G₀W₀@r²SCAN predicts that orthorhombic SnZrO4 [Cmmm] (start: r²SCAN) has a G0W0-corrected r2SCAN minimum direct band gap of 4.36 eV and an offset of the smallest direct gap above the band gap in G0W0 starting from r2SCAN of 0.00 eV.

G₀W₀@r²SCAN gives orthorhombic HfSr7N6 [Pbcn] (start: r²SCAN) a G0W0-corrected r2SCAN minimum direct band gap of 2.14 eV and an offset of the smallest direct gap above the band gap in G0W0 starting from r2SCAN of 0.00 eV.

G₀W₀@r²SCAN gives tetragonal CaRb2SiO4 [I-4] (start: r²SCAN) a G0W0-corrected r2SCAN minimum direct band gap of 6.35 eV and an offset of the smallest direct gap above the band gap in G0W0 starting from r2SCAN of 0.00 eV.